Calculated properties

[DFT-HSE06] trigonal Sn7Ge3Si2 [P3m1]: conventional cell volume (Z = 1) = 351.3 Å³
[MACE-MPA-0 (machine-learned potential)] cubic TiS [F-43m]: cell volume V = 159.0 Å³, number of atoms in the cell = 8
[optB86b-vdW] monoclinic Bi2IrSe4Cl [C2/m]: volume of the conventional unit cell = 382.1 Å³, number of formula units Z = 2, volume per atom = 23.88 Å³
[DFT-r2SCAN] Sc2Rh3Ga9 [C2/c]: unit cell volume (56 atoms) = 880.9 Å³
[revPBE] rhombohedral Bi [R-3m]: unit cell volume (hexagonal axes, 6 atoms) = 229.1 Å³
[DFT-r2SCAN] olivine-type CaYGaO4 [Pnma]: volume of the conventional unit cell (Z = 4) = 393.7 Å³
[DFT-PBEsol] t-LaVO4: conventional cell volume = 358.3 Å³, number of atoms in the cell = 24
[PET-OMAD-S (machine-learned potential)] La2Y3 [R-3m]: volume of the conventional unit cell (hexagonal axes, Z = 3) = 482.7 Å³
[DFT-r2SCAN] wurtzite ZnTe [P63mc]: cell volume = 114.3 Å³, number of formula units Z = 2
[DFT-r2SCAN] Hf2AuAl [I4/mmm]: unit-cell volume = 149.0 Å³, number of atoms in the cell = 8
[DFT-PBE] rock-salt VC [Fm-3m]: cell volume (8 atoms) = 72.09 Å³
[DFT-PBEsol] trigonal PbCaSb4O12 [P-31m]: cell volume V = 252.9 Å³, number of formula units Z = 1, volume per atom = 14.05 Å³
[r2SCAN+rVV10] orthorhombic ErTeI [Pmmn]: unit cell volume (Z = 2) = 222.0 Å³
[SevenNet-0 (machine-learned potential)] trigonal NiPtPb2 [P-3m1]: unit cell volume = 85.04 Å³, number of formula units Z = 1
[DFT-r2SCAN] triclinic GaSi [P-1]: unit cell volume (Z = 40) = 1586 Å³
[DFT-r2SCAN] orthorhombic MnCo3B2 [Fmm2]: volume of the unit cell (24 atoms) = 212.9 Å³
[DFT-HSE06] La3Au3Bi4 [I-43d]: conventional cell volume (40 atoms) = 1112 Å³, volume per atom = 27.79 Å³
[DFT-r2SCAN] tetragonal CuAlTe2 [P-4m2]: unit-cell volume = 109.5 Å³, number of atoms in the cell = 4
[PET-OMAD-S+D3(BJ) (machine-learned potential)] ZrBr4 [P2/c]: conventional cell volume = 294.9 Å³, number of atoms in the cell = 10
[DFT-PBE] orthorhombic Hf3VO8 [Amm2]: cell volume (24 atoms) = 261.0 Å³, volume per atom = 10.88 Å³
[DFT-HSE06] RuCu4Ni4 [I4/mmm]: unit cell volume = 216.0 Å³, number of formula units Z = 2, volume per atom = 12.00 Å³
[PBE+D3(BJ)] orthorhombic TiOCl [Pmmn]: unit cell volume (Z = 2) = 95.82 Å³, volume per atom = 15.97 Å³
[DFT-r2SCAN] Hf2PdAl [P4/nmm]: unit cell volume = 147.4 Å³, number of atoms in the cell = 8, volume per atom = 18.43 Å³
[r2SCAN+rVV10] monoclinic C13H16FNO [P21]: cell volume V (Z = 2) = 537.0 Å³, volume per atom = 8.390 Å³
[DFT (LDA)] monoclinic La3Al4Ge2 [C2/m]: cell volume V (18 atoms) = 411.6 Å³
[DFT-r2SCAN] orthorhombic RaCaO2 [Pnma]: cell volume (16 atoms) = 297.6 Å³, volume per atom = 18.60 Å³
[r2SCAN+rVV10] triclinic Sb5B24O2N22Br6F [P1]: unit cell volume = 862.2 Å³, number of atoms in the cell = 60
[DFT-HSE06] Th2N2Se [P63/mmc]: unit cell volume = 202.1 Å³, number of atoms in the cell = 10
[DFT (LDA)] Mg2STe [R3m]: volume of the unit cell (hexagonal axes, 24 atoms) = 641.2 Å³
[GFN1-xTB (tight binding)] monoclinic Ga3Al3NAs5 [Pm]: conventional cell volume (Z = 1) = 247.4 Å³
[PET-OMAD-S (machine-learned potential)] cubic CaTiIrAl [F-43m]: unit cell volume (16 atoms) = 264.6 Å³
[DFT-PBEsol] orthorhombic HgZn2Se3 [Immm]: unit cell volume (Z = 2) = 239.4 Å³, volume per atom = 19.95 Å³